Computed values

C54 TiSi₂ / r2SCAN, harmonic, at constant volume / harmonic heat capacity C_V at 298 K (r2SCAN): 63.9 J/(mol K) [expt.: heat capacity 65.49 J/(mol K) (298 K)]
Bi₃AgO₆ in P2₁/c / r2SCAN, harmonic, at constant volume / harmonic heat capacity C_V at 298 K (r2SCAN): 214 J/(mol K)
InTiB in P6̄m2 / r2SCAN, harmonic, at constant volume / harmonic heat capacity C_V at 298 K (r2SCAN): 58.8 J/(mol K)
AlZr₈ in I4/mmm / r2SCAN, harmonic, at constant volume / harmonic heat capacity C_V at 298 K (r2SCAN): 215.1 J/(mol K)
Zn₅Ru in Immm, element: Zn / r2SCAN, harmonic, at constant volume / harmonic heat capacity C_V at 298 K (r2SCAN): 142.2 J/(mol K)
GaAg₂Te₃ in Cc / r2SCAN, harmonic, at constant volume / harmonic heat capacity C_V at 298 K (r2SCAN): 145.8 J/(mol K)
LiNbO3-type SnMgO₃ / r2SCAN, harmonic, at constant volume / harmonic heat capacity C_V at 298 K (r2SCAN): 92.5 J/(mol K)
Pd₆ZrSc in Fm3̄m / r2SCAN, harmonic, at constant volume / harmonic heat capacity C_V at 298 K (r2SCAN): 191.2 J/(mol K)